Simulation summary

r²SCAN gives YScSn in P4/nmm an abs. cross section per particle volume (small sphere in water, 400–700 nm) of 19 μm²/μm³ and an abs. cross section per particle volume (small sphere in water, 700–1350 nm) of 4.6 μm²/μm³.
r²SCAN gives a randomly substituted solid solution of Cu₃Sb₀.₂₅As₀.₇₅S₄ in I4̄2m, #121 a ΔE_mix of 1.9 meV atom⁻¹, a solid-solution interaction parameter W of 0.083 eV per shared site, a crystal density of 4.57 g cm⁻³ and a volume expansion relative to Vegard's rule of 0.0 %.
r²SCAN gives ScAu₄Si₂ in Cmmm, #65 a formation energy per atom of -0.34 eV per atom.
HSE predicts that Sn₄SiGe₅ in Imm2, #44 has a volume per atom of 27.2 Å³ per atom.
r²SCAN+rVV10 predicts that K8Au2O3 in C2/m has a K–O nearest-neighbor distance of 2.55 Å and a K–Au nearest-neighbor distance of 3.26 Å.
HISS gives KAuSe₂ in P4/mbm, #127 (-3% biaxial strain in the (100) plane) a calculated band gap of 2.13 eV.
HSE predicts that Se on As's site in orthorhombic SiAs2 in Pbam (site 4h at 0.05 0.89 0.5) has a donor level (+1/0) above Ev of 1.46 eV and a donor ionization energy (+1/0) of 0.04 eV.
r²SCAN gives the (201̄) surface of Ba₂Cu(PO₄)₂ in C2/m, #12 (top layer Ba, then O) a site-projected magnetic moment of the outermost Cu atoms of 0.69 μ_B.
r²SCAN predicts that ScNb₂Pd₉ in I4/mmm, #139 has a shear modulus of 79.2 GPa, a Young modulus of 209 GPa, a Poisson's coefficient ν of 0.32, a crystal density of 10.6 g cm⁻³, a bulk modulus of elasticity of 190 GPa and a universal elastic anisotropy (AU) of 0.67.
r²SCAN+rVV10 shifted to the HSE06 gap gives C₂HN₃PbS in Pbca, #61 a static refractive index n(0) of 2.15, a high-frequency dielectric constant of 4.64, a real part of the complex refractive index at 589 nm of 2.26, a long-wavelength birefringence of 0.150, a birefringence Δn at 589 nm of 0.173 and an Abbe's number of 14.
r²SCAN + SOC predicts that Cu₂SiS₃ in Imm2, #44 (remark: The undoped crystal's own electrons and holes change the coefficient by 10 μV/K or more up to 10¹⁹ per cm³ at 600 K and up to 10²⁰ at 900 K, and the second set's often at heavier doping and lower temperature too. Those values, of which some even have their sign reversed, hang on the gap, and on giving electrons and holes the same relaxation time. r2SCAN usually makes a gap too narrow. HSE06 gives these bands a gap of 1.14 eV) has an undoped electrical conductivity over relaxation time along the c axis at 300 K of 0.00046 ×10¹⁸ per Ω m s, an undoped electrical conductivity over relaxation time along the c axis at 600 K of 0.063 ×10¹⁸ per Ω m s and an undoped electrical conductivity over relaxation time along the c axis at 900 K of 0.38 ×10¹⁸ per Ω m s.
r²SCAN gives Mg₃Al₁₄O₂₄ in Cm, #8 (at 600 K) a κL of 9.5 W/m-K, a κ_lat without phonon-isotope scattering of 9.5 W/m-K, a lattice thermal conductivity including grain-boundary scattering (100 nm grains) of 6.6 W/m-K, a phononic thermal diffusivity of 2.4 mm²/s, a constant-volume heat capacity of 3.90 MJ/(m³ K) and a heat-capacity-weighted mean anharmonic linewidth relative to frequency (%) of 2.1.
PET-OMat-S (machine-learned potential) predicts that WCu8 in I4/mmm (on the lattice of WNi8) has a shear modulus (VRH average) of 59.09 GPa, a modulus of elasticity (Hill average) of 164.4 GPa, a C11 of 375.7 GPa, a C12 of 146.9 GPa, a C13 of 237.1 GPa and a C33 of 269.7 GPa.
r²SCAN+rVV10 with HSE06 band edges gives gold(111) on top of yttrium fluoride (111) (β-YF3 type) a φBn of 4.85 eV.
r²SCAN + SOC predicts that p-type transport in Mg₂Si₂As₃P in C2, #5 has a (PF/τ)_max (300 K, abs(S) ≥ 100 μV/K) of 17 ×10¹⁰ W/(m K² s).
a dielectric-dependent hybrid + SOC predicts that the strontium stannate/potassium tantalate heterojunction on a (001) BaTiO₃ substrate has a hole barrier from SrSnO₃ into KTaO₃ of -0.425 eV, a calculated bandgap of SrSnO₃ of 4.50 eV and a calculated bandgap of KTaO₃ of 3.77 eV.
r²SCAN+rVV10 shifted to the HSE06 gap gives Cs₂CdSnSe₄ in I4̄2m, #121 a calculated absorption edge offset above Eg of 0.04 eV, a direct-transition absorption onset at α = 10 × 10⁴ cm⁻¹ of 3.26 eV, an optical absorption coefficient for vertical transitions at a wavelength of 589 nm of 0.00 per μm and an ideal solar conversion efficiency of a 0.5 micron thick PV cell without phonon-assisted absorption of 8.3 %.
r²SCAN predicts that NaYS2 in R-3m has a frequency of the lowest Γ-point optical mode (negative values denote imaginary frequencies) of 128.2 cm^-1, a one-third of the trace of the high-frequency dielectric tensor of 4.741, a mean long-wavelength refractive index of 2.177 and a birefringence (ne − no) of -0.256.
r²SCAN predicts that TaCr3Al2C2 in P3m1 has a Ta 5d orbital occupancy per atom of 4.0, a tantalum 5d band centre (filled states only, Fermi level at zero) of -3.46 eV, a Cr 3d orbital occupancy per atom of 5.1, a chromium 3d band centre (filled states only, Fermi level at zero) of -2.64 eV, an Al 3p orbital occupancy per atom of 2.2 and an aluminum 3p band centre (filled states only, Fermi level at zero) of -3.68 eV.
r²SCAN gives NdBO3 in Pnma (at 300 K) a cubic-to-harmonic force ratio in percent at classical thermal displacements of 13, a percentage contribution of four-phonon processes to the scattering of heat-carrying phonons of 7 and a percentage contribution of tunneling to thermal conductivity of 9.
r²SCAN+rVV10 gives Pnma germanium monosulfide (001) with a C222₁ Y₃TaO₇(100) overlayer a work of separation per unit area of 1.08 J/m², a minimum interfacial distance of 1.85 Å and an interface dipole of -2.41 eV.
r²SCAN predicts that Mn₃V₂O₈ in P1̄, #2 has a frequency of the lowest Γ-point optical mode (negative values denote imaginary frequencies) of -46.17 cm^-1.
GGA-PBEsol gives SrAlF6 in Fm-3m (+1.2% biaxial strain in the (001) plane) a frequency of the lowest Γ-point optical mode (negative values denote imaginary frequencies) of 46.17 cm^-1.
r²SCAN predicts that Hg₃O(AsO₄) in P2₁/c, #14 has an electric field gradient Vzz at As of 5.78 ×10²¹ V/m², an EFG asymmetry (As) of 0.86, a magnitude of the As quadrupole coupling constant of 43.4 MHz and a highest NQR transition frequency for As of 24.2 MHz.
r²SCAN+rVV10 gives InGeAsS in R3m, #160 a volume per atom of 25.3 Å³ per atom.
r²SCAN predicts that Ca4Hf3TiO11 in Pm has a formation energy per atom of -3.41 eV per atom.
r²SCAN gives the (10-11) surface of Ca2RhZn3 in R-3m (ending in Zn over Ca) an E_vac − EF of 3.13 eV.
r²SCAN gives sodalite-type Sr₄Al₆O₁₂Te a Kurtz–Perry effective second-harmonic generation coefficient dKP of 0.95 pm/V, a max. d_SHG (all polarizations parallel) of 1.29 pm/V, a real part of the refractive index of 1.708 and a Miller coefficient of 0.134 pm/V.
r²SCAN+rVV10 gives P21/c As2Se3(010) on Pm-3m Sr3BiN(110) a work of separation per unit area of 0.95 J/m², a minimum interfacial distance of 1.75 Å and an interface dipole of 2.25 eV.
HISS+SOC gives Al3GaTeSe2S in Pm (remark: doubtful: it includes the strain energy of another functional's geometry) a mixing enthalpy with respect to Pm Ga₄TeSe₂S and Pm Al₄TeSe₂S of -16.04 meV atom⁻¹.
r²SCAN+rVV10 predicts that C7H7ClO4 in P-1 has a bulk elastic modulus of 15 GPa.
HSE06 + SOC predicts that n-type carriers in MgHgSe₂ in Pmn2₁, #31 has a thermopower S with 1e+18 carriers/cm³ at 600 K of -333 μV/K, a thermopower S with 1e+19 carriers/cm³ at 600 K of -154 μV/K and a thermopower S with 1e+20 carriers/cm³ at 600 K of -49 μV/K.